DFT results

[r²SCAN+rVV10] orthorhombic AcO4V (space group Pnma): magnetic moment per formula unit = 0.00 μB
[DFT (PBEsol)] orthorhombic Cr2PdV (space group Ama2) (remark: doubtful): magnetic moment per formula unit = 0.29 μB
[r²SCAN+rVV10] rock-salt VN (space group Fm-3m): magnetic moment per formula unit = 0.00 μB
[r2SCAN meta-GGA] monoclinic Cs2F8MnV (space group P2/c) (remark: another spin order may be lower): magnetic moment per formula unit = 6.0 μB